Calculations on W55Ir40Au5 metallic glass with DFT (r2SCAN) (remark: a learned potential made the glass; this method failed its lab check) yield a total thermal conductivity (600 K) of 9.80 W/(m K). With DFT (r2SCAN), we obtain for amorphous Zr62Si26Ti12 (remark: a learned potential made the glass; this method failed its lab check) a total thermal conductivity (100 K) of 1.72 W/(m K), a total thermal conductivity (150 K) of 2.42 W/(m K), a total thermal conductivity (200 K) of 3.10 W/(m K), a total thermal conductivity (250 K) of 3.78 W/(m K), a total thermal conductivity (400 K) of 5.78 W/(m K) and a total thermal conductivity (500 K) of 7.12 W/(m K). With DFT (r2SCAN), we obtain for amorphous Mo72Ti16Ta12 (remark: a learned potential made the glass; some cells are partly ordered; this method failed its lab check) a total thermal conductivity (600 K) of 13.3 W/(m K). Calculations on Mg70Ag15Cu15 metallic glass with DFT (r2SCAN) (remark: a learned potential made the glass; this method failed its lab check) yield a total thermal conductivity (600 K) of 21.3 W/(m K).